Computed values

magnesium bismuth nitride (Mg4Bi2N) (I4/mmm, tetragonal)
functional: r²SCAN
volume of the conventional unit cell (14 atoms): 283.4 Å³
volume per atom: 20.24 Å³

ordered Al0.5Ga0.5As (Pmc21, orthorhombic)
functional: GFN1-xTB (tight binding)
volume of the conventional unit cell (8 atoms): 182.4 Å³

CsCaHF2 (P4/mmm, tetragonal)
functional: PBEsol
volume of the conventional unit cell (5 atoms): 91.42 Å³

intermetallic Fe3Ga4Al3 (Im-3m, cubic)
functional: r²SCAN
volume of the conventional unit cell: 616.0 Å³
number of atoms in the cell: 40

Hf2TeSe (P-6m2)
functional: SevenNet-l3i5 (machine-learned potential)
volume of the conventional unit cell: 85.18 Å³
number of formula units Z: 1
volume per atom: 21.30 Å³

vanadium aluminum oxide (VAlO2) (R-3m, rhombohedral)
functional: rMS-RPBEl
remark: doubtful: the cells may be in different spin or electronic states, so their differences needn't come from the stated change
volume of the conventional unit cell (hexagonal axes, 12 atoms): 127.3 Å³

Ba2LaGaTeSe4 (Ima2)
functional: SCAN
volume of the conventional unit cell: 1105 Å³
number of atoms in the cell: 36

ordered SnS0.5Se1.5 (P-1, triclinic)
functional: r²SCAN+rVV10
volume of the conventional unit cell: 311.5 Å³
number of atoms in the cell: 12

intermetallic MgTaIr2 (Pmmm, orthorhombic)
functional: MS-B86bl
volume of the conventional unit cell (4 atoms): 61.79 Å³

tungsten sulfide (WS2) (R-3m, rhombohedral)
functional: r²SCAN+rVV10
volume of the conventional unit cell (hexagonal axes): 162.3 Å³
number of atoms in the cell: 9
volume per atom: 18.04 Å³

YAlSiO5 (P21/c)
functional: r²SCAN
volume of the conventional unit cell: 429.1 Å³
number of atoms in the cell: 32

cinnabar HgTe (P3121)
functional: PBE+D3
volume of the conventional unit cell: 185.7 Å³
number of atoms in the cell: 6
volume per atom: 30.95 Å³

zinc manganese tungsten sulfide (Zn2MnWS6) (C2/m, monoclinic)
functional: r²SCAN+rVV10
volume of the conventional unit cell (Z = 8): 1502 Å³

intermetallic PuGa (P4/mmm, tetragonal)
functional: PBEsol
remark: not the ground state
volume of the conventional unit cell (Z = 1): 39.53 Å³

hafnium tin selenide (HfSn3Se8) (Pm-3m, cubic)
functional: PBEsol
volume of the conventional unit cell: 298.9 Å³
number of formula units Z: 1

tin silicide (SnSi3) (Pmmn, orthorhombic)
functional: PBEsol
volume of the conventional unit cell: 185.7 Å³
number of formula units Z: 2
volume per atom: 23.21 Å³